When K2CuCrSe4 (Fddd) is calculated with r2SCAN+rVV10, the nearest neighbours (Cr–Se) is 2.28 Å, the nearest neighbours (Cu–Se) is 2.39 Å and the nearest neighbours (K–Se) is 3.35 Å.

We ran r2SCAN+rVV10 on C8H24O4P2S (P4_2/nmc, no. 137) and found that its electrons per atom (filled shells, C 2p) is 3.5, its band centre from the valence band top (filled shells, C 2p) is -5.45 eV, its electrons per atom (filled shells, H 1s) is 0.6, its band centre from the valence band top (filled shells, H 1s) is -5.68 eV, its electrons per atom (filled shells, P 3p) is 1.8 and its band centre from the valence band top (filled shells, P 3p) is -5.13 eV.